Crystal & Space group & Method & Result \\
\hline
NbSn$_{2}$Te$_{2}$S$_{2}$Se$_{2}$ & Cm & r2SCAN+D3(BJ) & average bond length from S to its 3 closest atoms 2.582 Å; average bond length from Te to its 3 closest atoms 2.897 Å \\
CoVS$_{3}$ & P2$_{1}$/m & r²SCAN & average bond length from S to its 3 closest atoms 2.277 Å \\